When LiHfIrSn [F-43m] is calculated with BLYP, the volume of the conventional unit cell (Z = 4) is 281.6 Å³.

We ran r2SCAN on YCo4B4 [P42/nmc] and found that its volume of the unit cell is 172.8 Å³ and its number of formula units Z is 2.

We ran r2SCAN+rVV10 on La$_{6}$P$_{2}$Te$_{3}$Se [C2/m] and found that its unit cell volume (24 atoms) is 735.1 Å³.

We ran PBEsol on half-Heusler YPtSb and found that its unit cell volume is 278.3 Å³ and its number of atoms in the cell is 12.

We ran PBEsol on TiRu$_{2}$PtAl$_{2}$ [Cmmm] and found that its unit cell volume (Z = 2) is 165.3 Å³ and its volume per atom is 13.77 Å³.

We ran r2SCAN+rVV10 on TlNdP$_{2}$S$_{7}$ [P2$_{1}$/c] and found that its conventional cell volume is 1066 Å³, its number of atoms in the cell is 44 and its volume per atom is 24.22 Å³.

We ran PBEsol on elpasolite Cs$_{2}$NaYCl$_{6}$ and found that its volume of the unit cell is 1208 Å³ and its number of atoms in the cell is 40.

We ran PET-OMat-S (machine-learned potential) on NbVO5 [Cc] and found that its cell volume V (Z = 4) is 331.2 Å³ and its volume per atom is 11.83 Å³.